DFT results

| compound | space group | functional | result |
|---|---|---|---|
| SrCa3La2As2O12 | P1 | r2SCANh | unit cell volume 253.2 Å³; number of formula units Z 1 |
| NbIr₂ | P6/mmm | MACE-MPA-0 (machine-learned potential) | volume of the conventional unit cell (Z = 1) 47.06 Å³ |
| GaB4P5 | R3m | DFT (PBEsol) | cell volume (hexagonal axes) 389.2 Å³; number of atoms in the cell 30 |
| NiAl4 | P3121 | DFT (PBEsol) | unit-cell volume (15 atoms) 233.7 Å³; volume per atom 15.58 Å³ |